When V3Pd2 (I4/mmm) is calculated with r²SCAN (remark: The state that began with all its spins parallel has lost its moments, and lies 16 meV per spin above this order in r2SCAN, which is far less than parallel spins do in the model. So its spins don't follow the model, and none of these values can be relied on), the molecular-field ordering temperature is 764 K and the width of the magnon spectrum is 492 meV.
When monoclinic Fe4Be3Si3O12Se (P2) is calculated with r²SCAN+U, the molecular-field ordering temperature is 38 K, the TCW is -61 K, the width of the magnon spectrum is 2.6 meV and the highest magnon speed is 0.49 km s⁻¹.